First-principles data

Formula & Space group & System & Theory & Remark & Calculated band gap [eV] \\
\hline
Pb$_{0.633}$Zn$_{0.367}$Te & Fm$\bar{3}$m & random alloy & DFT-HSE06 & The cell didn't keep the structure that is given, since its atoms moved up to 1.5 Å from their sites, so its values are those of a distorted form & 1.40 \\
AlGa$_2$Sb$_2$P & Imm2 & - & revPBE0 & - & 1.96 \\
Zn4PdU & F-43m, No. 216 & - & vdW-DF-cx & - & 0.00 \\
NiTiHf$_2$ & P4mm & - & HSEsol & - & 0.00 \\
Ti$_2$LuYO$_7$ & C2 & - & DFT-PBEsol & - & 3.76 \\
Nb3Pd & Pm-3n & on the lattice of V3Pd & optPBE-vdW & - & 0.00 \\
SnNiAu & P$\bar{6}$2m & +1.6% biaxial strain in the (11-20) plane, other dimensions held & MS-PBEl & - & 0.00 \\
NiTe & P4/nmm & - & DFT-HSE06 & - & 0.00 \\
LaInS3 & Cmc21 & - & LDA (VWN) & - & 1.52 \\
KH$_7$C$_3$O$_3$ & C2/m & - & DFT-HSE06 & - & 5.52 \\
ReTa$_4$Te$_{10}$ & Cm & +1% biaxial strain in the (001) plane & DFT-HSE06 & - & 0.00 \\
AlIrMnHf & I$\bar{4}$m2 & - & DFT-r2SCAN & - & 0.19 \\